Calculations on tetragonal Co1 Gd1 Si1 [#129] with SOGGA (remark: other calculations of this phase find no net moment) yield a total magnetic moment of 7.24 μB per formula unit.
With PBE+U, we obtain for orthorhombic Cu1 Gd2 K1 S4 [#63] a total magnetic moment of 0.00 μB per formula unit.
Calculations on orthorhombic potassium cuprate(III) [#63] with r2SCAN+rVV10 yield a total magnetic moment of 0.00 μB per formula unit.
Calculations on monoclinic Br4 Cs1 O1 Os1 [#12] with r2SCAN+rVV10 yield a total magnetic moment of 0.00 μB per formula unit.
Calculations on monoclinic Ce4 N2 Se1 Te2 [#12] with r2SCAN+rVV10 yield a total magnetic moment of 3.89 μB per formula unit.
Calculations on trigonal F6 Mg1 Mn1 [#149] with mTASK (remark: another spin order may be lower) yield a total magnetic moment of 3.00 μB per formula unit.
With r2SCAN+rVV10, we obtain for orthorhombic Ca1 Cl2 S1 Sn1 [#44] a total magnetic moment of 0.00 μB per formula unit.
With DFT-r2SCAN, we obtain for monoclinic B16 Fe1 W15 [#5] a total magnetic moment of 0.00 μB per formula unit.
With DFT-r2SCAN, we obtain for YbU2ON2 [I4/mmm] a total magnetic moment of 0.00 μB per formula unit.
Calculations on tetragonal B1 Ca1 Fe1 [#129] with r2SCAN+rVV10 (remark: the magnetic order is undecided) yield a total magnetic moment of 1.03 μB per formula unit.
Calculations on tetragonal Cd2 Fe3 Ti4 [#139] with DFT-r2SCAN (remark: the magnetic order is undecided) yield a total magnetic moment of 0.00 μB per formula unit.
Calculations on rhombohedral Bi2 Fe1 Ga1 O6 [#146] with LDA+U (remark: other calculations of this phase find no net moment) yield a total magnetic moment of 5.0 μB per formula unit.
With DFT-r2SCAN, we obtain for orthorhombic Co1 Fe1 Ni1 [#44] a total magnetic moment of 5.24 μB per formula unit.
Calculations on tetragonal Cr1 O5 Sr3 [#130] with r2SCAN+U yield a total magnetic moment of 0.00 μB per formula unit.
With DFT-PBEsol, we obtain for YCoSi [P4/nmm] a total magnetic moment of 0.11 μB per formula unit.
With r2SCAN+rVV10, we obtain for orthorhombic Br1 La5 Sb4 [#71] a total magnetic moment of 0.00 μB per formula unit.
Calculations on rhombohedral boron monosulfide [#148] with DFT-r2SCAN yield a total magnetic moment of 0.00 μB per formula unit.
Calculations on cubic Ba2 Bi1 Nb1 O6 [#225] with DFT-r2SCAN yield a total magnetic moment of 0.00 μB per formula unit.
Calculations on monoclinic Br2 Cl2 Li1 Mn1 Na1 [#6] with DFT (LDA) (remark: another spin order may be lower) yield a total magnetic moment of 5.00 μB per formula unit.
With DFT-r2SCAN, we obtain for cubic Ba2 Bi1 In1 O6 [#225] a total magnetic moment of 0.00 μB per formula unit.
With DFT-r2SCAN, we obtain for trigonal Al2 C2 Sr1 [#164] a total magnetic moment of 0.00 μB per formula unit.
Calculations on trigonal In4 Se3 Te1 [#156] with r2SCAN+rVV10 yield a total magnetic moment of 0.00 μB per formula unit.
Calculations on cubic Pu1 Sn3 [#221] with DFT-r2SCAN yield a total magnetic moment of 0.00 μB per formula unit.
With r2SCAN+U+rVV10, we obtain for orthorhombic Ca1 Fe3 O5 [#63] a total magnetic moment of 0.00 μB per formula unit.
Calculations on tetragonal Co2 K1 S2 [#139] with DFT-r2SCAN (remark: the magnetic order is undecided) yield a total magnetic moment of 5.0 μB per formula unit.
Calculations on tetragonal Si2 Th3 [#127] with optB88-vdW yield a total magnetic moment of 0.00 μB per formula unit.
Calculations on monoclinic Bi2 Co1 Mn1 O6 [#15] with DFT-r2SCAN yield a total magnetic moment of 6.0 μB per formula unit.
With DFT-r2SCAN, we obtain for WTiV2O8 [Cmmm] (remark: another spin order may be lower) a total magnetic moment of 3.83 μB per formula unit.
With BLYP+SOC, we obtain for orthorhombic Fe1 Pt5 [#65] a total magnetic moment of 4.37 μB per formula unit.
Calculations on Sc2MgPo2Te2 [R-3m] with DFT-PBEsol yield a total magnetic moment of 0.00 μB per formula unit.
With DFT-HSE06, we obtain for double perovskite La2CrFeO6 [#148] a total magnetic moment of 2.0 μB per formula unit.
With DFT-r2SCAN, we obtain for hexagonal Lu3 Sm1 [#194] (remark: 4f moments left out; the magnetic order is undecided) a total magnetic moment of 2.14 μB per formula unit.